Computed values

Task: estimate the PET-OMat-S (machine-learned potential) result for La3YBi3Sb (Amm2).
Answer: unit cell volume 563.3 Å³ and number of atoms in the cell 16

Q: What does DFT-r2SCAN give for HfZr₃C₂ (No. 31)?
A: The unit cell volume (12 atoms) is 204.0 Å³.

Q: What does DFT-r2SCAN give for Mg₃Zn₄O₇ (No. 160)?
A: The unit cell volume (hexagonal axes, 42 atoms) is 496.3 Å³.

Q: What does SevenNet-0 (machine-learned potential) give for VCu₂Ge (No. 139)?
A: The unit cell volume (Z = 2) is 105.4 Å³ and the volume per atom is 13.17 Å³.

Task: estimate the DFT-r2SCAN result for SrCa4MgO6 (C2/m).
Answer: unit cell volume 329.3 Å³ and number of atoms in the cell 24

Task: estimate the r²SCAN+D3(BJ) result for C₃H₅I₅NNb (No. 33).
Answer: unit cell volume (60 atoms) 1438 Å³

Q: What does LC-ωPBE give for Cu₂CaSiSe₄ (No. 121)?
A: The unit cell volume is 362.0 Å³ and the number of atoms in the cell is 16.

Q: What does DFT-r2SCAN give for GdPtAl (Pnma)?
A: The unit cell volume (12 atoms) is 239.6 Å³.

Q: What does r²SCAN+rVV10 give for Ba₂Bi (No. 139)?
A: The unit cell volume (Z = 4) is 532.0 Å³.

Q: What does PET-MAD-S 1.6 (machine-learned potential) give for Pd₂InGa (No. 123)?
A: The unit cell volume is 63.92 Å³, the number of formula units Z is 1 and the volume per atom is 15.98 Å³.

Task: estimate the DFT-r2SCAN result for NbW₂Mo₄ (No. 107).
Answer: unit cell volume (14 atoms) 225.0 Å³ and volume per atom 16.07 Å³

Q: What does EAM (force field) give for FeCo3Ni3 (Cm)?
A: The unit cell volume (14 atoms) is 155.1 Å³.

Task: estimate the MS-B86bl result for WMoGeSi₃ (No. 123).
Answer: unit cell volume 165.7 Å³ and number of atoms in the cell 12

Q: What does DFT-r2SCAN give for SrMoF₆ (No. 87)?
A: The unit cell volume (Z = 2) is 333.0 Å³.

Task: estimate the DFT-r2SCAN result for Ni₄TeSe₃ (No. 25).
Answer: unit cell volume 135.4 Å³ and number of formula units Z 1

Q: What does SevenNet-0 (machine-learned potential) give for InAlN₂ (No. 31)?
A: The unit cell volume is 104.9 Å³, the number of formula units Z is 2 and the volume per atom is 13.11 Å³.